DFT results

At the PBE0@PBE level, 2H-silicon carbide ((0001) in-plane biaxial strain of +2%) shows a calculated smallest direct gap of 5.443 eV. Measurements on unstrained SiC (3C, F-43m) find a smallest direct gap of 6.0 eV (298 K).
According to GGA-PBEsol, hexagonal RuMg [P-6m2] (remark: doubtful) has a density of states within about 0.2 eV of the Fermi level of 1.052 states/eV per atom and a mean Fermi velocity of 2.845 10⁵ m/s.
According to r²SCAN+U, monoclinic CoVO3 [Cc] has a volume of 9.9 Å³ per atom.
At the GGA-PBE level, orthorhombic Ga2NP [Pmc21] shows a formation energy of -0.29 eV per atom.
At the r²SCAN+rVV10 level, tetragonal Hg2TeI2 [P41212] shows a formation energy of -0.14 eV per atom.
At the GGA-PBEsol level, tetragonal WCo2Ag [P4/mmm] (constrained to the TaCo2Ag lattice) shows a lowest optical phonon at the zone centre (negative if imaginary) of 55.39 cm⁻¹.
At the GGA-PBE level, rhombohedral Mg9S8F2 [R-3m] shows a density of 2.68 g/cm³, an energy above competing phases of 37 meV/atom and a cohesive energy of 3.85 eV/atom.
At the r²SCAN+rVV10 level, a (010)-oriented surface of orthorhombic TaWMo [Fmm2] shows a surface energy of 3.37 J/m².
At the r²SCAN level, rhombohedral BTO shows a formation energy of -3.42 eV per atom. Experiment gives BaTiO3 (P4mm) a formation enthalpy of -1659.8 kJ/mol (298 K).
At the GGA-PBEsol level, cubic Lu3ZnC [Pm-3m] shows a magnetic moment of 0.19 μB per atom.
According to r²SCAN, monoclinic YAsS [C2/m] has a formation energy of -1.79 eV per atom.
At the r²SCAN+U level, monoclinic Na2MnRuO4 [C2/m] shows a density of 4.99 g/cm³ and an energy above competing phases of 28 meV/atom.